DFT results

PBEsol gives TiHgSe2 (space group R3m) (on the lattice of ZrHgSe2) an average distance from each atom to its closest neighbor of 2.822 Å and a mean Ti-site bond distance (CN = 6) of 2.585 Å.
r²SCAN predicts that the orthorhombic Nb-Pt compound Nb$_2$Pt$_3$ (001) surface (space group Immm, no. 71) (7.1 Å thick film) has an average distance from each atom to its closest neighbor of 2.779 Å, a film thickness (nucleus to nucleus) of 5.706 Å and a minimum interatomic distance of 2.774 Å.